Computed values

[rigid-ion Morse (force field)] tetragonal BaTiO3 in P4mm (remark: doubtful): cell volume = 64.12 Å³, number of atoms in the cell = 5, volume per atom = 12.82 Å³
[r2SCAN] Na4Al3Ge3O12Cl in P-43n: unit cell volume = 736.5 Å³, number of formula units Z = 2
[r2SCAN] Ti6C3N2H in C2/m, #12: volume of the conventional unit cell = 235.7 Å³, number of atoms in the cell = 24, volume per atom = 9.820 Å³
[r2SCAN] Li2Al in Cmcm, #63: unit-cell volume = 200.6 Å³, number of atoms in the cell = 12
[PBEsol] PbHfS3 in R-3c, #167: volume of the unit cell (hexagonal axes) = 682.2 Å³, number of atoms in the cell = 30
[PBEsol+D3] SrGaH5 in F-43m, #216: cell volume V = 280.0 Å³, number of atoms in the cell = 28
[r2SCAN+SOC] SrCaPt6Ga4 in P6/mmm, #191: cell volume (12 atoms) = 216.0 Å³
[r2SCAN] Ti3Si2O in C2/m: conventional cell volume = 331.4 Å³, number of formula units Z = 4
[PBEsol] Co2FeAl in P4/mmm, #123: conventional cell volume (Z = 1) = 44.52 Å³
[r2SCAN] SrIrO3 in P6_322, #182: unit cell volume = 429.6 Å³, number of atoms in the cell = 30, volume per atom = 14.32 Å³
[PET-OMat-S (machine-learned potential)] HfNbAg in P4/nmm: unit cell volume (6 atoms) = 114.9 Å³, volume per atom = 19.15 Å³
[MACE-MPA-0 (machine-learned potential)] Ga2Se2Te in I41md: cell volume V (20 atoms) = 600.5 Å³